DFT results

Compound  Symmetry  Functional  Result
OsCs$_2$O$_5$  Fmm2  r2SCAN  unit-cell volume 774.4 Å³; number of formula units Z 4; volume per atom 24.20 Å³
tetragonal tungsten disilicide  -  r2SCAN-L  unit cell volume 81.12 Å³; number of atoms in the cell 6; volume per atom 13.52 Å³
Co$_7$Zr  P$\bar{6}$m2  r2SCAN  unit-cell volume (8 atoms) 94.90 Å³; volume per atom 11.86 Å³
Cu$_5$PdSi$_2$  Immm  r2SCAN  conventional cell volume (16 atoms) 196.0 Å³
CaSr$_3$Br$_8$  I4/mmm  PBEsol  unit-cell volume 758.8 Å³; number of formula units Z 2
C$_{12}$H$_{11}$Cl$_2$N$_5$O$_2$  P$\bar{1}$  r2SCAN+rVV10  cell volume V (64 atoms) 672.6 Å³
Sn$_2$Cd$_2$AsP$_2$Sb  C2  B3LYP+SOC  volume of the unit cell 475.9 Å³; number of atoms in the cell 16
InCu$_6$Ag  P$\bar{6}$m2  LDA  unit cell volume 102.0 Å³; number of atoms in the cell 8